Calculated properties

Mg2Ir3Ge (R-3m); r²SCAN; colour CIELAB (L*) 82; colour CIELAB (a*) 0.00; colour CIELAB (b*) 0.00; colour CIELAB (C*) 1
Fe<sub>6</sub>Ge<sub>2</sub>C (P4/mmm); r²SCAN; colour CIELAB (L*) 76; colour CIELAB (a*) 2; colour CIELAB (b*) 2; colour CIELAB (C*) 3
intermetallic VCoGa (P6<sub>3</sub>/mmc); r²SCAN; colour CIELAB (L*) 82; colour CIELAB (a*) 2; colour CIELAB (b*) 11; colour CIELAB (C*) 11
AuHf<sub>4</sub>C<sub>2</sub>As (P-6m2); r²SCAN; colour CIELAB (L*) 68; colour CIELAB (a*) 3; colour CIELAB (b*) 1; colour CIELAB (C*) 3
Y2Ni2Sn3 (Cmcm); r²SCAN; colour CIELAB (L*) 74; colour CIELAB (a*) 2; colour CIELAB (b*) 1; colour CIELAB (C*) 3
intermetallic La<sub>3</sub>Pt<sub>2</sub>Cu<sub>4</sub> (C2/m); r²SCAN; colour CIELAB (L*) 72; colour CIELAB (a*) -1; colour CIELAB (b*) -6; colour CIELAB (C*) 6
Al<sub>2</sub>ZnPt<sub>2</sub>NiZr<sub>3</sub> (Amm2); r²SCAN; colour CIELAB (L*) 80; colour CIELAB (a*) -1; colour CIELAB (b*) 5; colour CIELAB (C*) 5
potassium barium selenide K<sub>8</sub>BaSe<sub>6</sub> (I-42m); r2SCAN+rVV10; colour CIELAB (L*) 38; colour CIELAB (a*) 16; colour CIELAB (b*) -2; colour CIELAB (C*) 16